Computed values

crystal & symmetry & theory & atomic volume [Å^3/atom] \\
\hline
TiV5Co5Ir & Cm, #8 & DFT-PBEsol & 12 \\
Ga5Sn2 & C2/m & PET-OMAD-S (machine-learned potential) & 20 \\
Ni7CuGe4 & Pm, #6 & DFT-r2SCAN & 12 \\
Mg6Pd2Ag & P-3m1 & DFT-r2SCAN & 18 \\
Lu4Pd3PtBi4 & P-43m, #215 & PET-OMat-S (machine-learned potential) & 25 \\
BaSrNBr & R3m, #160 & r2SCAN+rVV10 & 26 \\
Pt4Al & I4/m & DFT-PBEsol & 15 \\
Y2MgPd2 & P4/mbm, #127 & DFT-r2SCAN & 22 \\